DFT results

Calculations on orthorhombic manganese phosphide (Pnma, no. 62) with r2SCAN (remark: other calculations of this phase find no net moment) yield a total spin moment per formula unit of 1.50 μB.
With r2SCAN+rVV10, we obtain for monoclinic HgCdP4 (Pc, no. 7) a total spin moment per formula unit of 0.00 μB.
Calculations on Al9P (Pm) with r2SCAN yield a total spin moment per formula unit of 0.00 μB.
Calculations on monoclinic K3Ca2SbO6 (C2/m, no. 12) with r2SCAN+rVV10 yield a total spin moment per formula unit of 0.00 μB.
Calculations on orthorhombic Mg2HgCdTe4 (Pmn21, no. 31) with r2SCAN+rVV10 yield a total spin moment per formula unit of 0.00 μB.
Calculations on rhombohedral KDyO2 (R-3m, no. 166) with MS-B86bl (remark: other calculations of this phase find no net moment) yield a total spin moment per formula unit of 5.0 μB.
With r2SCAN, we obtain for tetragonal ScTi3As2 (I4mm, no. 107) a total spin moment per formula unit of 0.00 μB.
With r2SCAN, we obtain for B27-titanium monoboride a total spin moment per formula unit of 0.00 μB.
With LAK, we obtain for cubic K2RuBr6 (Fm-3m, no. 225) (remark: another spin order may be lower) a total spin moment per formula unit of 2.00 μB.
Calculations on Cs3AuS2 (R-3c) with r2SCAN yield a total spin moment per formula unit of 0.00 μB.
Calculations on orthorhombic HfTiFe2 (Cmcm, no. 63) with r2SCAN yield a total spin moment per formula unit of 0.00 μB.
Calculations on monoclinic In31Bi29O (Cm, no. 8) with r2SCAN yield a total spin moment per formula unit of 0.00 μB.
Calculations on monoclinic KEu2I5 (P21/c, no. 14) with r2SCAN+rVV10 yield a total spin moment per formula unit of 14.0 μB.
Calculations on cubic lanthanum chromite (Pm-3m, no. 221) with PBEsol (remark: not the ground state) yield a total spin moment per formula unit of 3.00 μB.
With r2SCAN+rVV10, we obtain for rhombohedral NaAsTe2 (R-3m, no. 166) a total spin moment per formula unit of 0.00 μB.
With HSE06, we obtain for tetragonal Sc4CoCu3 (P4/mmm, no. 123) a total spin moment per formula unit of 0.71 μB.